Calculated properties

Calculations on Pb substituting for Sn in Si4Ge3Sn (space group C2) (1 in 6) with HSE06 yield a substitution energy of 0.75 eV.
With r²SCAN, we obtain for SnIrMg2 (space group P6_3/mmc) a unscreened plasma energy of free electrons of 4.88 eV, a least unscreened plasma energy over polarisations of 2.43 eV, a lowest plasmon of 14.59 eV, a plasmonic quality −ε1/ε2 at 633 nm of 0.04, a sunlight absorbed by an opaque piece of 49 % and a daylight through a 10 nm film of 36 %.
With HSE06, we obtain for a carbon–indium defect pair (C_{O}–In_{Hf}) in m-HfO2 a net spin moment (charge +3) of 0 μB, a net spin moment (charge 0) of 1 μB and a net spin moment (charge -3) of 0 μB.
Calculations on the cubic RuAl(110)/Cu3Au-type NbIr3(100) interface with r²SCAN+rVV10 yield a work of separation of 5.30 J/m², a shortest distance across of 2.48 Å and a contact potential of -0.250 eV.
With r²SCAN, we obtain for Ba2Cu3ZnF14 (space group C2/c) a nearest neighbours (Cu–F) of 1.87 Å, a nearest neighbours (Zn–F) of 2.07 Å and a nearest neighbours (Ba–F) of 2.64 Å.
Calculations on Zr3Fe8Zn (space group R3m) with r²SCAN yield a site moments (Zn) of -0.12 μB.
Calculations on the (10-10) surface of 2H-AuAlO2 (space group P63/mmc) (ending in AuO2 over 2 Al, from the bulk band edges) with r²SCAN yield a surface electron affinity of 4.19 eV.
Calculations on Fe5Hf (space group F-43m) with PBEsol+DMFT yield a largest lasting moment of a d shell in the paramagnet of 2.505 μB and a largest instantaneous moment of a d shell of 2.755 μB.